Computed values

According to r2SCAN meta-GGA, KNaFeO(PO4) [Pbcm] has a net magnetic moment of 0.00 μB per formula unit.